Calculated properties

formula	space group	system	functional	theoretical Eg (direct) [eV]
KAgSiF6	P312	on the lattice of RbAgSiF6	HSE	5.341